Y<sub>2</sub>Ni<sub>2</sub>In<sub>3</sub> (C2/m) | r2SCAN meta-GGA | ρλ product along the least favorable axis 16.8 ×10⁻¹⁶ Ω m²